{"compound": "Ta7Nb5", "space_group": "No. 65", "method": "r2SCAN", "spectral extent of optical hyperbolicity [eV]": 0.00, "mean imaginary part of the interband dielectric function from 800 to 2500 nm": 12}
{"compound": "La2MgRuC", "space_group": "P4/mmm", "method": "r2SCAN", "spectral extent of optical hyperbolicity [eV]": 0.00, "mean imaginary part of the interband dielectric function from 800 to 2500 nm": 30}
{"compound": "AgMnOTe", "space_group": "No. 129", "method": "r2SCAN", "spectral extent of optical hyperbolicity [eV]": 1.23, "mean imaginary part of the interband dielectric function from 800 to 2500 nm": 3.7}
{"compound": "Mg2PdGa2", "space_group": "No. 12", "method": "r2SCAN", "spectral extent of optical hyperbolicity [eV]": 0.00, "mean imaginary part of the interband dielectric function from 800 to 2500 nm": 42}
{"compound": "Sr2CaPdPt6B2", "space_group": "No. 166", "method": "r2SCAN", "spectral extent of optical hyperbolicity [eV]": 0.00, "mean imaginary part of the interband dielectric function from 800 to 2500 nm": 40}
{"compound": "InSb4Te7", "space_group": "No. 164", "method": "r2SCAN+rVV10", "spectral extent of optical hyperbolicity [eV]": 0.00, "mean imaginary part of the interband dielectric function from 800 to 2500 nm": 36}
{"compound": "Rh3PtZn4", "space_group": "No. 123", "method": "r2SCAN", "spectral extent of optical hyperbolicity [eV]": 0.00, "mean imaginary part of the interband dielectric function from 800 to 2500 nm": 22}